{"formula": "monoclinic BaSnSrTe₃", "sg": "#12", "xc": "DFT (PBEsol)", "polycrystalline transverse sound velocity [km s⁻¹]": 1.859, "Debye characteristic temperature from elastic data [K]": 185.6}
{"formula": "orthorhombic indium phosphate", "sg": "#65", "xc": "DFT (PBEsol)", "polycrystalline transverse sound velocity [km s⁻¹]": 4.001, "Debye characteristic temperature from elastic data [K]": 618.5}
{"formula": "cubic Al₃Co₄Si", "sg": "#229", "xc": "PET-OMat-S (machine-learned potential)", "polycrystalline transverse sound velocity [km s⁻¹]": 3.553, "Debye characteristic temperature from elastic data [K]": 527.1}
{"formula": "triclinic GeP₃SbSiZn₂", "sg": "#1", "xc": "PET-OMat-S (machine-learned potential)", "polycrystalline transverse sound velocity [km s⁻¹]": 3.183, "Debye characteristic temperature from elastic data [K]": 375.5}
{"formula": "orthorhombic As₄Cs₂Mg₃Si", "sg": "#21", "xc": "DFT (PBEsol)", "polycrystalline transverse sound velocity [km s⁻¹]": 2.103, "Debye characteristic temperature from elastic data [K]": 229.2}
{"formula": "orthorhombic Ag₆Al₄CuNi₅", "sg": "#42", "xc": "EAM (force field)", "polycrystalline transverse sound velocity [km s⁻¹]": 2.065, "Debye characteristic temperature from elastic data [K]": 280.1}
{"formula": "cubic C₄Hf₃V", "sg": "#221", "xc": "DFT (PBEsol)", "polycrystalline transverse sound velocity [km s⁻¹]": 4.070, "Debye characteristic temperature from elastic data [K]": 594.2}
{"formula": "orthorhombic AgGaHg₂S₂Se₂", "sg": "#42", "xc": "PET-OMAD-S (machine-learned potential)", "polycrystalline transverse sound velocity [km s⁻¹]": 1.559, "Debye characteristic temperature from elastic data [K]": 179.7}
{"formula": "monoclinic PbSSeSn", "sg": "#8", "xc": "DFT (PBEsol)", "polycrystalline transverse sound velocity [km s⁻¹]": 1.617, "Debye characteristic temperature from elastic data [K]": 181.9}
{"formula": "Cu2GaBS4", "sg": "I-4", "xc": "r2SCAN meta-GGA", "polycrystalline transverse sound velocity [km s⁻¹]": 3.416, "Debye characteristic temperature from elastic data [K]": 447.8}
{"formula": "monoclinic AsCa₂I₂Mg₂P", "sg": "#10", "xc": "HSE06 hybrid DFT", "polycrystalline transverse sound velocity [km s⁻¹]": 2.546, "Debye characteristic temperature from elastic data [K]": 275.9}
{"formula": "CaMgLa4Zn6", "sg": "I4/mmm", "xc": "PET-OMat-S (machine-learned potential)", "polycrystalline transverse sound velocity [km s⁻¹]": 1.802, "Debye characteristic temperature from elastic data [K]": 204.7}
{"formula": "tetragonal Ag₃K₄LiSe₄", "sg": "#121", "xc": "DFT (PBEsol)", "polycrystalline transverse sound velocity [km s⁻¹]": 1.846, "Debye characteristic temperature from elastic data [K]": 209.9}
{"formula": "MgCdVO4", "sg": "Cm", "xc": "HSE12", "polycrystalline transverse sound velocity [km s⁻¹]": 3.158, "Debye characteristic temperature from elastic data [K]": 459.1}
{"formula": "La2Zn3Cd", "sg": "P-6m2", "xc": "DFT (PBEsol)", "polycrystalline transverse sound velocity [km s⁻¹]": 1.893, "Debye characteristic temperature from elastic data [K]": 222.7}
{"formula": "orthorhombic Br₄CsF₄Rb₃", "sg": "#38", "xc": "DFT (PBEsol)", "polycrystalline transverse sound velocity [km s⁻¹]": 1.422, "Debye characteristic temperature from elastic data [K]": 157.7}
{"formula": "orthorhombic As₄In₅P", "sg": "#44", "xc": "DFT (PBEsol)", "polycrystalline transverse sound velocity [km s⁻¹]": 2.251, "Debye characteristic temperature from elastic data [K]": 247.5}
{"formula": "hexagonal niobium diboride", "sg": "#194", "case": "in the unit cell of WB₂", "xc": "r2SCAN meta-GGA", "remark": "doubtful", "polycrystalline transverse sound velocity [km s⁻¹]": 6.120, "Debye characteristic temperature from elastic data [K]": 964.0, "measured": "unstrained NbB2 (P6/mmm): Debye temperature = 606 K (calorimetric, low-temperature heat capacity)"}
{"formula": "monoclinic Br₄InNa₂Tl", "sg": "#10", "xc": "N12", "polycrystalline transverse sound velocity [km s⁻¹]": 1.330, "Debye characteristic temperature from elastic data [K]": 140.4}
{"formula": "tetragonal Ga₃MnNi₂", "sg": "#123", "xc": "DFT (PBEsol)", "polycrystalline transverse sound velocity [km s⁻¹]": 2.707, "Debye characteristic temperature from elastic data [K]": 393.5}
{"formula": "ZnCd2Hg2Se2Te3", "sg": "Cm", "xc": "Stillinger-Weber (force field)", "polycrystalline transverse sound velocity [km s⁻¹]": 1.734, "Debye characteristic temperature from elastic data [K]": 185.4}
{"formula": "Co2NiIn3", "sg": "I4/mmm", "case": "I4/mmm order with 67% unlike pairs", "xc": "MACE-MPA-0 (machine-learned potential)", "polycrystalline transverse sound velocity [km s⁻¹]": 2.321, "Debye characteristic temperature from elastic data [K]": 311.1}
{"formula": "MgCd3Te2Se2", "sg": "Cmm2", "xc": "PBEsol+D3(BJ)", "polycrystalline transverse sound velocity [km s⁻¹]": 1.606, "Debye characteristic temperature from elastic data [K]": 173.2}
{"formula": "monoclinic Br₄HgPb₂", "sg": "#12", "xc": "DFT (PBEsol)", "polycrystalline transverse sound velocity [km s⁻¹]": 0.879, "Debye characteristic temperature from elastic data [K]": 87.99}
{"formula": "Rb2TlKH4", "sg": "Cmmm", "xc": "rev-vdW-DF2", "polycrystalline transverse sound velocity [km s⁻¹]": 1.602, "Debye characteristic temperature from elastic data [K]": 187.0}
{"formula": "triclinic GaPS₂Se₂", "sg": "#1", "xc": "r2SCAN meta-GGA", "polycrystalline transverse sound velocity [km s⁻¹]": 2.177, "Debye characteristic temperature from elastic data [K]": 245.9}
{"formula": "Ta4CoFe3", "sg": "P4/mmm", "xc": "DFT (PBEsol)", "polycrystalline transverse sound velocity [km s⁻¹]": 2.211, "Debye characteristic temperature from elastic data [K]": 308.4}
{"formula": "monoclinic AlIn₂N₅Sc₂", "sg": "#12", "xc": "DFT (PBEsol)", "polycrystalline transverse sound velocity [km s⁻¹]": 4.506, "Debye characteristic temperature from elastic data [K]": 665.0}